Simulation summary

HSE06 + spin-orbit coupling predicts that half-Heusler BiHfRh has an intrinsic conductivity per unit relaxation time (σ/τ) at T = 600 K of 0.0023 ×10¹⁸ per Ω m s and an intrinsic conductivity per unit relaxation time (σ/τ) at T = 900 K of 0.051 ×10¹⁸ per Ω m s.
HSE06 + spin-orbit coupling gives germanium diarsenide [Pbam, orthorhombic] an intrinsic conductivity per unit relaxation time (σ/τ) at T = 600 K of 3.9e-05 ×10¹⁸ per Ω m s and an intrinsic conductivity per unit relaxation time (σ/τ) at T = 900 K of 0.0044 ×10¹⁸ per Ω m s.
r²SCAN + spin-orbit coupling gives CuSnTm [P63/mmc, hexagonal] (remark: The undoped crystal's own electrons and holes change the coefficient by 10 μV/K or more up to 10²¹ per cm³ at 300 K, up to 10²¹ at 600 K and up to 10²¹ at 900 K, and the second set's often at heavier doping and lower temperature too. Those values, of which some even have their sign reversed, hang on the overlap, and on giving electrons and holes the same relaxation time. r2SCAN can close a real gap. In the DFT code and without spin-orbit coupling, HSE06 gives these bands no gap) a σ_a/τ (undoped, 300 K) of 300 ×10¹⁸ per Ω m s, a σ_a/τ (undoped, 600 K) of 300 ×10¹⁸ per Ω m s, a σ_a/τ (undoped, 900 K) of 300 ×10¹⁸ per Ω m s, a ratio of c-axis electrical conductivity to relaxation time at 300 K without doping of 120 ×10¹⁸ per Ω m s, a ratio of c-axis electrical conductivity to relaxation time at 600 K without doping of 120 ×10¹⁸ per Ω m s and a ratio of c-axis electrical conductivity to relaxation time at 900 K without doping of 130 ×10¹⁸ per Ω m s.
r²SCAN + spin-orbit coupling gives Y3BiO3 [C2/m] (remark: The undoped crystal's own electrons and holes change the coefficient by 10 μV/K or more up to 10¹⁹ per cm³ at 600 K and up to 10¹⁹ at 900 K, and the second set's often at heavier doping and lower temperature too. Those values hang on the gap, and on giving electrons and holes the same relaxation time. r2SCAN usually makes a gap too narrow. HSE06 gives these bands a gap of 0.70 eV) a conductivity-to-relaxation-time ratio (undoped, most conductive direction, 300 K) of 0.0036 ×10¹⁸ per Ω m s, a conductivity-to-relaxation-time ratio (undoped, most conductive direction, 600 K) of 0.82 ×10¹⁸ per Ω m s, a conductivity-to-relaxation-time ratio (undoped, most conductive direction, 900 K) of 5.8 ×10¹⁸ per Ω m s, a second-highest principal conductivity over scattering time at 300 K without doping of 0.00038 ×10¹⁸ per Ω m s, a second-highest principal conductivity over scattering time at 600 K without doping of 0.064 ×10¹⁸ per Ω m s and a second-highest principal conductivity over scattering time at 900 K without doping of 0.38 ×10¹⁸ per Ω m s.
r²SCAN + spin-orbit coupling predicts that ordered CuGaTe0.5Se1.5 [C2, monoclinic] (remark: The undoped crystal's own electrons and holes change the coefficient by 10 μV/K or more up to 10¹⁸ per cm³ at 600 K and up to 10¹⁹ at 900 K, and the second set's often at heavier doping and lower temperature too. Those values, of which some even have their sign reversed, hang on the gap, and on giving electrons and holes the same relaxation time. r2SCAN usually makes a gap too narrow. HSE06 gives these bands a gap of 1.22 eV) has a conductivity-to-relaxation-time ratio (undoped, most conductive direction, 300 K) of 5.1e-05 ×10¹⁸ per Ω m s, a conductivity-to-relaxation-time ratio (undoped, most conductive direction, 600 K) of 0.023 ×10¹⁸ per Ω m s, a conductivity-to-relaxation-time ratio (undoped, most conductive direction, 900 K) of 0.23 ×10¹⁸ per Ω m s, a second-highest principal conductivity over scattering time at 300 K without doping of 4.7e-05 ×10¹⁸ per Ω m s, a second-highest principal conductivity over scattering time at 600 K without doping of 0.022 ×10¹⁸ per Ω m s and a second-highest principal conductivity over scattering time at 900 K without doping of 0.22 ×10¹⁸ per Ω m s.
r²SCAN + spin-orbit coupling gives CuInSSe [I212121, orthorhombic] (remark: The undoped crystal's own electrons and holes change the coefficient by 10 μV/K or more up to 10¹⁸ per cm³ at 300 K, up to 10¹⁹ at 600 K and up to 10²⁰ at 900 K, and the second set's often at heavier doping and lower temperature too. Those values, of which some even have their sign reversed, hang on the gap, and on giving electrons and holes the same relaxation time. r2SCAN usually makes a gap too narrow. HSE06 gives these bands a gap of 0.97 eV) a ratio of c-axis electrical conductivity to relaxation time at 300 K without doping of 0.036 ×10¹⁸ per Ω m s, a ratio of c-axis electrical conductivity to relaxation time at 600 K without doping of 0.56 ×10¹⁸ per Ω m s and a ratio of c-axis electrical conductivity to relaxation time at 900 K without doping of 1.6 ×10¹⁸ per Ω m s.
r²SCAN + spin-orbit coupling gives CaO4Rh2 [Fd-3m, cubic] (remark: The undoped crystal's own electrons and holes change the coefficient by 10 μV/K or more up to 10¹⁸ per cm³ at 900 K, and the second set's often at heavier doping and lower temperature too. Those values hang on the gap, and on giving electrons and holes the same relaxation time. r2SCAN usually makes a gap too narrow. HSE06 gives these bands a gap of 3.12 eV) an intrinsic conductivity per unit relaxation time (σ/τ) at T = 900 K of 0.0013 ×10¹⁸ per Ω m s.
r²SCAN + spin-orbit coupling predicts that Bi4S7Sn [P-3m1, trigonal] (remark: The undoped crystal's own electrons and holes change the coefficient by 10 μV/K or more up to 10¹⁸ per cm³ at 300 K, up to 10²⁰ at 600 K and up to 10²⁰ at 900 K, and the second set's often at heavier doping and lower temperature too. Those values, of which some even have their sign reversed, hang on the gap, and on giving electrons and holes the same relaxation time. r2SCAN usually makes a gap too narrow. HSE06 gives these bands a gap of 0.50 eV) has an intrinsic conductivity per unit relaxation time (σ/τ) at T = 300 K of 0.026 ×10¹⁸ per Ω m s, an intrinsic conductivity per unit relaxation time (σ/τ) at T = 600 K of 0.75 ×10¹⁸ per Ω m s and an intrinsic conductivity per unit relaxation time (σ/τ) at T = 900 K of 2.3 ×10¹⁸ per Ω m s.
r²SCAN + spin-orbit coupling predicts that CdZn4O5 [I-4m2] (remark: The undoped crystal's own electrons and holes change the coefficient by 10 μV/K or more up to 10¹⁸ per cm³ at 600 K and up to 10¹⁹ at 900 K, and the second set's often at heavier doping and lower temperature too. Those values, of which some even have their sign reversed, hang on the gap, and on giving electrons and holes the same relaxation time. r2SCAN usually makes a gap too narrow. HSE06 gives these bands a gap of 1.88 eV) has an intrinsic conductivity per unit relaxation time (σ/τ) at T = 600 K of 0.0084 ×10¹⁸ per Ω m s and an intrinsic conductivity per unit relaxation time (σ/τ) at T = 900 K of 0.15 ×10¹⁸ per Ω m s.
HSE06 + spin-orbit coupling gives Cu2GaAlTe4 [I-4] an intrinsic conductivity per unit relaxation time (σ/τ) at T = 900 K of 0.0011 ×10¹⁸ per Ω m s.
r²SCAN + spin-orbit coupling predicts that cadmium germanium nitride [Pna21, orthorhombic] has an intrinsic conductivity per unit relaxation time (σ/τ) at T = 900 K of 0.0020 ×10¹⁸ per Ω m s.
HSE06 + spin-orbit coupling gives As2Te5 [C2/m, monoclinic] a conductivity-to-relaxation-time ratio (undoped, most conductive direction, 300 K) of 7.3 ×10¹⁸ per Ω m s, a conductivity-to-relaxation-time ratio (undoped, most conductive direction, 600 K) of 10 ×10¹⁸ per Ω m s, a conductivity-to-relaxation-time ratio (undoped, most conductive direction, 900 K) of 17 ×10¹⁸ per Ω m s, a second-highest principal conductivity over scattering time at 300 K without doping of 6.2 ×10¹⁸ per Ω m s, a second-highest principal conductivity over scattering time at 600 K without doping of 9.8 ×10¹⁸ per Ω m s and a second-highest principal conductivity over scattering time at 900 K without doping of 13 ×10¹⁸ per Ω m s.
r²SCAN + spin-orbit coupling gives Ga4LiY [P-6m2, hexagonal] (remark: The undoped crystal's own electrons and holes change the coefficient by 10 μV/K or more up to 10²⁰ per cm³ at 300 K, up to 10²⁰ at 600 K and up to 10²⁰ at 900 K, and the second set's often at heavier doping and lower temperature too. Those values, of which some even have their sign reversed, hang on the overlap, and on giving electrons and holes the same relaxation time. r2SCAN can close a real gap. HSE06 gives these bands no gap) an intrinsic conductivity per unit relaxation time (σ/τ) at T = 300 K of 65 ×10¹⁸ per Ω m s, an intrinsic conductivity per unit relaxation time (σ/τ) at T = 600 K of 67 ×10¹⁸ per Ω m s and an intrinsic conductivity per unit relaxation time (σ/τ) at T = 900 K of 72 ×10¹⁸ per Ω m s.
r²SCAN + spin-orbit coupling gives HgRb2SnTe4 [I-42m, tetragonal] (remark: The undoped crystal's own electrons and holes change the coefficient by 10 μV/K or more up to 10¹⁸ per cm³ at 600 K and up to 10¹⁹ at 900 K, and the second set's often at heavier doping and lower temperature too. Those values, of which some even have their sign reversed, hang on the gap, and on giving electrons and holes the same relaxation time. r2SCAN usually makes a gap too narrow. HSE06 gives these bands a gap of 1.00 eV) a σ_a/τ (undoped, 300 K) of 8.2e-06 ×10¹⁸ per Ω m s, a σ_a/τ (undoped, 600 K) of 0.0094 ×10¹⁸ per Ω m s, a σ_a/τ (undoped, 900 K) of 0.13 ×10¹⁸ per Ω m s, a ratio of c-axis electrical conductivity to relaxation time at 300 K without doping of 8.3e-06 ×10¹⁸ per Ω m s, a ratio of c-axis electrical conductivity to relaxation time at 600 K without doping of 0.010 ×10¹⁸ per Ω m s and a ratio of c-axis electrical conductivity to relaxation time at 900 K without doping of 0.15 ×10¹⁸ per Ω m s.
r²SCAN + spin-orbit coupling predicts that ordered Mg0.25Hg0.5Cd0.25Te [I-42m, tetragonal] (remark: The undoped crystal's own electrons and holes change the coefficient by 10 μV/K or more up to 10¹⁸ per cm³ at 600 K and up to 10¹⁹ at 900 K, and the second set's often at heavier doping and lower temperature too. Those values, of which some even have their sign reversed, hang on the gap, and on giving electrons and holes the same relaxation time. r2SCAN usually makes a gap too narrow. HSE06 gives these bands a gap of 0.85 eV) has a σ_a/τ (undoped, 300 K) of 6e-05 ×10¹⁸ per Ω m s, a σ_a/τ (undoped, 600 K) of 0.023 ×10¹⁸ per Ω m s, a σ_a/τ (undoped, 900 K) of 0.21 ×10¹⁸ per Ω m s, a ratio of c-axis electrical conductivity to relaxation time at 300 K without doping of 5.4e-05 ×10¹⁸ per Ω m s, a ratio of c-axis electrical conductivity to relaxation time at 600 K without doping of 0.021 ×10¹⁸ per Ω m s and a ratio of c-axis electrical conductivity to relaxation time at 900 K without doping of 0.19 ×10¹⁸ per Ω m s.
r²SCAN + spin-orbit coupling gives CaIn2 [P63/mmc] (remark: The undoped crystal's own electrons and holes change the coefficient by 10 μV/K or more up to 10²⁰ per cm³ at 300 K, up to 10²¹ at 600 K and up to 10²¹ at 900 K, and the second set's often at heavier doping and lower temperature too. Those values, of which some even have their sign reversed, hang on the overlap, and on giving electrons and holes the same relaxation time. r2SCAN can close a real gap. HSE06 gives these bands no gap) an intrinsic conductivity per unit relaxation time (σ/τ) at T = 300 K of 82 ×10¹⁸ per Ω m s, an intrinsic conductivity per unit relaxation time (σ/τ) at T = 600 K of 85 ×10¹⁸ per Ω m s and an intrinsic conductivity per unit relaxation time (σ/τ) at T = 900 K of 89 ×10¹⁸ per Ω m s.